Computed values

According to DFT (r2SCAN), Eu2MgVO6 (C2/m) has a net spin moment of 1.30 μB per atom.